DFT results

PtSe (R3m) was studied in r2SCAN+SOC, where its unit cell volume (hexagonal axes, Z = 9) equals 346.8 Å³ and its volume per atom equals 19.26 Å³.

perovskite barium stannate was studied in rigid-ion Morse (force field), where its unit cell volume equals 70.20 Å³ and its number of formula units Z equals 1.

Within PBEsol, Pt₂LuSi₂ (I4/mmm) is found to have a unit cell volume (10 atoms) of 164.7 Å³.

BeCu₂GeTe₄ (I4̄) was studied in r2SCAN, where its unit cell volume (16 atoms) equals 410.2 Å³.